At the r²SCAN level, Cs2Au2Tl in C2/c shows a DOS(EF) (with SOC) of 0.30 per eV per atom.
At the r²SCAN level, tetragonal IrCuAg in P4/nmm shows a DOS(EF) (with SOC) of 0.39 per eV per atom.
According to r2SCAN+rVV10, monoclinic Sn4AsSeS2 in P2/m has a DOS(EF) (with SOC) of 0.31 per eV per atom.
At the r²SCAN level, tetragonal ordered BaCu2Sb1.5As0.5 in P-4m2 shows a DOS(EF) (with SOC) of 0.35 per eV per atom.
According to r²SCAN, rhombohedral Ba2Pd2Au15 in R-3m has a DOS(EF) (with SOC) of 0.28 per eV per atom.
At the r²SCAN level, monoclinic Ca2Au7Zn2 in C2/m shows a DOS(EF) (with SOC) of 0.35 per eV per atom.
At the r²SCAN level, hexagonal CrIr5 in P-62m shows a DOS(EF) (with SOC) of 0.90 per eV per atom and an E_coh (SOC) of 6.00 eV per atom.
According to r²SCAN, tetragonal La5Ir3 in P4/ncc has a DOS(EF) (with SOC) of 0.83 per eV per atom and an E_coh (SOC) of 5.51 eV per atom.
According to r²SCAN, rhombohedral Au2ZnSb in R-3m has a DOS(EF) (with SOC) of 0.41 per eV per atom.
According to r²SCAN, orthorhombic ordered Hf0.5Ti0.5Cu in Pmmn has a DOS(EF) (with SOC) of 0.52 per eV per atom and an E_coh (SOC) of 4.72 eV per atom.
According to r²SCAN, cubic HfFe4Ag in F-43m has a DOS(EF) (with SOC) of 0.36 per eV per atom.
At the r²SCAN level, orthorhombic Ta3Ru4Sn in Pmmm shows a DOS(EF) (with SOC) of 0.77 per eV per atom.
At the r²SCAN level, CsCrPuO6 in Imma shows a DOS(EF) (with SOC) of 0.15 per eV per atom.
At the r2SCAN+rVV10 level, monoclinic AuSn2As3 in Cc shows a DOS(EF) (with SOC) of 0.08 per eV per atom.
According to r²SCAN, tetragonal La2Pt3AgGa4 in P-4m2 has a DOS(EF) (with SOC) of 0.60 per eV per atom.
According to r²SCAN, hexagonal ZrNiIr in P6_3/mmc has a DOS(EF) (with SOC) of 0.56 per eV per atom and an E_coh (SOC) of 6.22 eV per atom.